{"formula": "ordered Sn0.125Si0.875", "sg": "No. 215", "xc": "LDA", "unit cell volume [Å³]": 169.6, "number of atoms in the cell": 8}
{"formula": "ordered Rb0.5Na0.5H", "sg": "No. 123", "xc": "GGA-PBE", "unit cell volume [Å³]": 86.59, "number of atoms in the cell": 4}